Simulation summary

When rhombohedral CsIO3 in R3m, No. 160 is calculated with r2SCAN, the lowest optical phonon at the zone centre (negative if imaginary) is 78.46 cm⁻¹, the mean electronic relative permittivity is 3.189, the long-wavelength refractive index (mean over directions) is 1.786 and the birefringence (extraordinary less ordinary index) is -0.115. When trigonal Pd2Ga3 in P-3m1, No. 164 (lattice parameters set to Pd2Al3 values) is calculated with HSE06, the lowest optical phonon at the zone centre (negative if imaginary) is 100.3 cm⁻¹.